First-principles data

crystal  symmetry  system  method  result
Li2Zr6BCl15  I4/mmm  -  DFT-HSE06  calculated minimum direct band gap 1.90 eV; bandgap calculated with spin–orbit coupling (SOC) 1.73 eV
Ge4SiC3  Pmm2  2 GPa  r²SCAN+rVV10  calculated direct gap E_g,dir 0.580 eV